First-principles data

Within r²SCAN, AlLaSi2 in P-3m1 is found to have a highest lattice vibrational frequency of 379 cm^-1, a phonon band centre of 222 cm^-1, a θD (from mean phonon frequency) of 426 K, a maximum phonon gap of 0 cm^-1, a ZPE of 41.3 meV atom⁻¹ and a cV(298 K) of 0.402 J/g·K.
Within r2SCAN with the coupling to phonons, HfN6Sc5 in C2/m is found to have an electronic heat capacity coefficient γel (r2SCAN functional) of 4.27 mJ/(mol K²).
Within v2-sregTM, the (010) surface of ZrPdGe in P21/m (3.9 Å film) is found to have a CBM depth below vacuum of 4.40 eV.
Electrons in B4Bi2CaO10 in P-1 was studied in r2SCAN + spin-orbit coupling, where its 900 K Seebeck coefficient when doped to 1e+18 carriers per cubic centimeter equals -729 μV K⁻¹, its 900 K Seebeck coefficient when doped to 1e+19 carriers per cubic centimeter equals -531 μV K⁻¹, its 900 K Seebeck coefficient when doped to 1e+20 carriers per cubic centimeter equals -332 μV K⁻¹ and its 900 K Seebeck coefficient when doped to 1e+21 carriers per cubic centimeter equals -127 μV K⁻¹.
Se6Sn2Te in C2/m was studied in HSE06 + spin-orbit coupling, where its undoped electrical conductivity over relaxation time along the best-conducting direction at room temperature equals 4.6e-05 ×10¹⁸ per Ω m s, its undoped electrical conductivity over relaxation time along the best-conducting direction at 600 K equals 0.037 ×10¹⁸ per Ω m s, its undoped electrical conductivity over relaxation time along the best-conducting direction at 900 K equals 0.42 ×10¹⁸ per Ω m s, its relaxation-time-normalized conductivity at room temperature (undoped, second-highest principal value) equals 3e-05 ×10¹⁸ per Ω m s, its relaxation-time-normalized conductivity at 600 K (undoped, second-highest principal value) equals 0.031 ×10¹⁸ per Ω m s and its relaxation-time-normalized conductivity at 900 K (undoped, second-highest principal value) equals 0.41 ×10¹⁸ per Ω m s.
Within r2SCAN+rVV10, cubic CdSe(110) with a tetragonal Ga2AsP(112) [zincblende (110)] overlayer is found to have a work of separation of 0.522 J/m², a shortest distance across the interface of 2.39 Å and an interfacial dipole shift of 0.00839 eV.
NaV5Te8 in Cm was studied in r2SCAN+rVV10, where its shortest V–Te bond length equals 2.60 Å and its shortest Na–Te bond length equals 3.38 Å.
Within r2SCAN + spin-orbit coupling, K2NiAs2 in Cmcm (remark: The undoped crystal's own electrons and holes change the coefficient by 10 μV/K or more up to 10¹⁸ per cm³ at 300 K, up to 10²⁰ at 600 K and up to 10²⁰ at 900 K, and the second set's often at heavier doping and lower temperature too. Those values, of which some even have their sign reversed, hang on the gap, and on giving electrons and holes the same relaxation time. r2SCAN usually makes a gap too narrow. HSE06 gives these bands a gap of 1.41 eV) is found to have an undoped Seebeck coefficient at room temperature in the density-of-states scattering model of -593 μV K⁻¹, an undoped Seebeck coefficient at 600 K in the density-of-states scattering model of -274 μV K⁻¹ and an undoped Seebeck coefficient at 900 K in the density-of-states scattering model of -155 μV K⁻¹.